| Formula | Space group | Functional | Result |
|---|---|---|---|
| Sr3GeO5 | P-43m | r2SCAN shifted to the HSE06 gap | direct optical absorption onset E_onset at 10 μm⁻¹ 5.92 eV; α_dir(589 nm) 0.00 per μm; photovoltaic efficiency limit of a 0.5 μm film from direct optical transitions 0.1 % |
| cubic perovskite caesium manganese fluoride | - | r2SCAN+U shifted to the HSE06 gap | direct optical absorption onset E_onset at 10 μm⁻¹ 7.81 eV; α_dir(589 nm) 0.00 per μm; photovoltaic efficiency limit of a 0.5 μm film from direct optical transitions 0.0 % |
| PaBa3K4O8 | C2/m | r2SCAN shifted to the HSE06 gap | direct optical absorption onset E_onset at 10 μm⁻¹ 1.71 eV; photovoltaic efficiency limit of a 0.5 μm film from direct optical transitions 27.4 % |
| Np2CuAgO8 | P-1 | r2SCAN shifted to the HSE06 gap | direct optical absorption onset E_onset at 10 μm⁻¹ 1.98 eV; α_dir(589 nm) 37 per μm; photovoltaic efficiency limit of a 0.5 μm film from direct optical transitions 21.0 % |
| C12N2F10 | C2/c | r2SCAN+rVV10 shifted to the HSE06 gap | direct optical absorption onset E_onset at 10 μm⁻¹ 3.05 eV; α_dir(589 nm) 0.00 per μm; photovoltaic efficiency limit of a 0.5 μm film from direct optical transitions 4.8 % |
| NaFr2SbF6 | Fm-3m | r2SCAN shifted to the HSE06 gap | direct optical absorption onset E_onset at 10 μm⁻¹ 5.66 eV; α_dir(589 nm) 0.00 per μm; photovoltaic efficiency limit of a 0.5 μm film from direct optical transitions 0.0 % |
| Sr6PuO8 | Fm-3m | r2SCAN shifted to the HSE06 gap | direct optical absorption onset E_onset at 10 μm⁻¹ 6.50 eV; α_dir(589 nm) 0.00 per μm; photovoltaic efficiency limit of a 0.5 μm film from direct optical transitions 0.0 % |
| Fr2KScI6 | Fm-3m | r2SCAN+rVV10 shifted to the HSE06 gap | direct optical absorption onset E_onset at 10 μm⁻¹ 3.92 eV; α_dir(589 nm) 0.00 per μm; photovoltaic efficiency limit of a 0.5 μm film from direct optical transitions 0.6 % |
| ordered NaBr0.75Cl0.25 | Pm-3m | r2SCAN+rVV10 shifted to the HSE06 gap | direct optical absorption onset E_onset at 10 μm⁻¹ 6.45 eV; α_dir(589 nm) 0.00 per μm; photovoltaic efficiency limit of a 0.5 μm film from direct optical transitions 0.0 % |
| PdRb2I2Br4 | I4/mmm | r2SCAN+rVV10 shifted to the HSE06 gap | direct optical absorption onset E_onset at 10 μm⁻¹ 1.52 eV; photovoltaic efficiency limit of a 0.5 μm film from direct optical transitions 21.7 % |
| TaLi3S4 | P-43m | r2SCAN+rVV10 shifted to the HSE06 gap | direct optical absorption onset E_onset at 10 μm⁻¹ 4.54 eV; α_dir(589 nm) 0.00 per μm; photovoltaic efficiency limit of a 0.5 μm film from direct optical transitions 0.0 % |
| TaFrN2 | Fd-3m | r2SCAN shifted to the HSE06 gap | direct optical absorption onset E_onset at 10 μm⁻¹ 3.36 eV; α_dir(589 nm) 0.00 per μm; photovoltaic efficiency limit of a 0.5 μm film from direct optical transitions 3.2 % |
| K3CeCd2O6 | C2/m | r2SCAN shifted to the HSE06 gap | direct optical absorption onset E_onset at 10 μm⁻¹ 0.74 eV; photovoltaic efficiency limit of a 0.5 μm film from direct optical transitions 23.4 % |
| elpasolite Cs2NaYBr6 | Fm-3m | r2SCAN+rVV10 shifted to the HSE06 gap | direct optical absorption onset E_onset at 10 μm⁻¹ 5.80 eV; α_dir(589 nm) 0.00 per μm; photovoltaic efficiency limit of a 0.5 μm film from direct optical transitions 0.0 % |
| ordered Sr0.75Ca0.25O | Pm-3m | r2SCAN shifted to the HSE06 gap | direct optical absorption onset E_onset at 10 μm⁻¹ 5.38 eV; α_dir(589 nm) 0.00 per μm; photovoltaic efficiency limit of a 0.5 μm film from direct optical transitions 0.0 % |
| TiZrBa2O6 | Fm-3m | r2SCAN shifted to the HSE06 gap | direct optical absorption onset E_onset at 10 μm⁻¹ 4.47 eV; α_dir(589 nm) 0.00 per μm; photovoltaic efficiency limit of a 0.5 μm film from direct optical transitions 0.0 % |
| thallium magnesium trifluoride | Pm-3m | r2SCAN shifted to the HSE06 gap | direct optical absorption onset E_onset at 10 μm⁻¹ 5.48 eV; α_dir(589 nm) 0.00 per μm; photovoltaic efficiency limit of a 0.5 μm film from direct optical transitions 0.0 % |
| AgHoFr2Br6 | Fm-3m | r2SCAN+rVV10 shifted to the HSE06 gap | direct optical absorption onset E_onset at 10 μm⁻¹ 5.07 eV; α_dir(589 nm) 0.00 per μm; photovoltaic efficiency limit of a 0.5 μm film from direct optical transitions 0.0 % |
| Ba2CrTaO6 | Fm-3m | r2SCAN+U shifted to the HSE06 gap | direct optical absorption onset E_onset at 10 μm⁻¹ 5.09 eV; α_dir(589 nm) 0.00 per μm; photovoltaic efficiency limit of a 0.5 μm film from direct optical transitions 0.0 % |
| cubic perovskite CoMgH3 | - | r2SCAN shifted to the HSE06 gap | direct optical absorption onset E_onset at 10 μm⁻¹ 3.66 eV; α_dir(589 nm) 0.00 per μm; photovoltaic efficiency limit of a 0.5 μm film from direct optical transitions 0.9 % |
| GaYCs2I6 | Fm-3m | r2SCAN+rVV10 shifted to the HSE06 gap | direct optical absorption onset E_onset at 10 μm⁻¹ 3.96 eV; α_dir(589 nm) 0.00 per μm; photovoltaic efficiency limit of a 0.5 μm film from direct optical transitions 2.1 % |
| ZnSrCs2Cl6 | Fm-3m | r2SCAN+rVV10 shifted to the HSE06 gap | direct optical absorption onset E_onset at 10 μm⁻¹ 6.68 eV; α_dir(589 nm) 0.00 per μm; photovoltaic efficiency limit of a 0.5 μm film from direct optical transitions 0.0 % |
| PtPdAgF6 | P42nm | r2SCAN shifted to the HSE06 gap | direct optical absorption onset E_onset at 10 μm⁻¹ 1.28 eV; photovoltaic efficiency limit of a 0.5 μm film from direct optical transitions 32.7 % |
| Al8ScLa7O24 | Pm-3m | r2SCAN shifted to the HSE06 gap | direct optical absorption onset E_onset at 10 μm⁻¹ 4.72 eV; α_dir(589 nm) 0.00 per μm; photovoltaic efficiency limit of a 0.5 μm film from direct optical transitions 0.0 % |
| ThMnRa2O6 | Fm-3m | r2SCAN+U shifted to the HSE06 gap | direct optical absorption onset E_onset at 10 μm⁻¹ 3.84 eV; α_dir(589 nm) 0.00 per μm; photovoltaic efficiency limit of a 0.5 μm film from direct optical transitions 0.2 % |